| Crystal | Symmetry | Functional | Result |
|---|---|---|---|
| PuH$_2$CP$_2$O$_6$ | C2/m, monoclinic | r²SCAN | effective density of states at the valence band edge at 300 K 3.4e+20 per cm³; separation of the two highest valence bands in the VBM spin channel 0.05 eV; E$_{VBM}$ − E$_{VBM}$(opposite spin) 0.50 eV |
| Na$_3$Rh$_2$VS$_6$ (sodium rhodium vanadium sulfide) | C2/m, monoclinic | r²SCAN | effective density of states at the valence band edge at 300 K 1.3e+20 per cm³; separation of the two highest valence bands in the VBM spin channel 0.15 eV; E$_{VBM}$ − E$_{VBM}$(opposite spin) 0.27 eV |
| Ra2La2NiW2O12 | R-3m | r2SCAN+U | effective density of states at the valence band edge at 300 K 2.8e+20 per cm³; separation of the two highest valence bands in the VBM spin channel 0.00 eV; E$_{VBM}$ − E$_{VBM}$(opposite spin) 0.41 eV |
| Li2SrVCl6 | R3 | r2SCAN+U | effective density of states at the valence band edge at 300 K 1.4e+21 per cm³; separation of the two highest valence bands in the VBM spin channel 0.00 eV; E$_{VBM}$ − E$_{VBM}$(opposite spin) 2.21 eV |
| Sr$_3$Cr$_2$O$_8$ (strontium chromium oxide) | C2, monoclinic | r2SCAN+U | effective density of states at the valence band edge at 300 K 2.6e+20 per cm³; separation of the two highest valence bands in the VBM spin channel 0.12 eV; E$_{VBM}$ − E$_{VBM}$(opposite spin) 2.29 eV |
| CaMn$_2$(P$_2$O$_7$)$_2$ | P1, triclinic | r2SCAN+U | effective density of states at the valence band edge at 300 K 4.6e+20 per cm³; separation of the two highest valence bands in the VBM spin channel 0.24 eV; E$_{VBM}$ − E$_{VBM}$(opposite spin) 0.40 eV |
| Yb(IO3)3 | P21/c | r²SCAN | effective density of states at the valence band edge at 300 K 3.7e+20 per cm³; separation of the two highest valence bands in the VBM spin channel 0.00 eV |
| KGd(BH4)4 | P21/c | r²SCAN | effective density of states at the valence band edge at 300 K 3.4e+19 per cm³; separation of the two highest valence bands in the VBM spin channel 0.06 eV; E$_{VBM}$ − E$_{VBM}$(opposite spin) 0.21 eV |
| Cs$_2$PuO$_3$ (cesium plutonium oxide) | Cmc2$_1$, orthorhombic | r²SCAN | effective density of states at the valence band edge at 300 K 8.9e+20 per cm³; separation of the two highest valence bands in the VBM spin channel 0.10 eV; E$_{VBM}$ − E$_{VBM}$(opposite spin) 0.00 eV |
| C12H8CuN8NiO4 | C2/c | r2SCAN+rVV10 | effective density of states at the valence band edge at 300 K 6.1e+20 per cm³; separation of the two highest valence bands in the VBM spin channel 0.00 eV; E$_{VBM}$ − E$_{VBM}$(opposite spin) 0.25 eV |
| UVF$_6$ (uranium vanadium fluoride) | Fm-3m, cubic | r2SCAN+U | effective density of states at the valence band edge at 300 K 1.4e+21 per cm³; separation of the two highest valence bands in the VBM spin channel 0.00 eV |
| BaVS$_3$ (barium vanadium sulfide) | Cc, monoclinic | r²SCAN | effective density of states at the valence band edge at 300 K 1.9e+20 per cm³; separation of the two highest valence bands in the VBM spin channel 0.00 eV; E$_{VBM}$ − E$_{VBM}$(opposite spin) 0.77 eV |